| Compound | Symmetry | Functional | Energy above hull [meV/atom] | Cohesive energy [eV/atom] | States at Fermi level [per eV per atom] | Unenhanced Sommerfeld coefficient [mJ/(mol K²)] | Density [g/cm³] |
|---|---|---|---|---|---|---|---|
| Ca₃ScIn₁₂ | P4/mmm, tetragonal | r2SCAN | 29 | 2.85 | 0.41 | 15.4 | 6.45 |
| CuNiMn₄Se₈ | F4̄3m, cubic | r2SCAN | 10 | 3.63 | 0.48 | 15.8 | 5.71 |